Simulation summary

rhombohedral CuMn3Cr8S16 (space group R3m, rhombohedral) by r²SCAN -> magnetic moment per formula unit 38.00 μB
orthorhombic Hf6MnVN2 (space group Amm2, orthorhombic) by BEEF-vdW (remark: another spin order may be lower) -> magnetic moment per formula unit 4.87 μB
monoclinic GdC2 (space group C2/c, monoclinic) by HSE12s (remark: another spin order may be lower) -> magnetic moment per formula unit 7.07 μB
monoclinic InGa3S6 (space group P21, monoclinic) by r²SCAN+rVV10 -> magnetic moment per formula unit 0.00 μB